First-principles data

TiS<sub>3</sub> in P2<sub>1</sub>/m; r2SCAN+rVV10; mean onsite force constant of the titanium atoms 216 N/m; mean onsite force constant of the sulfur atoms 158 N/m
C12H15BrN2O2 in P21/m; r2SCAN+rVV10; N 2p orbital occupancy per atom 2.8; occupied N 2p band center relative to the valence band maximum -5.56 eV; Br 4p orbital occupancy per atom 4.9; occupied Br 4p band center relative to the valence band maximum -2.63 eV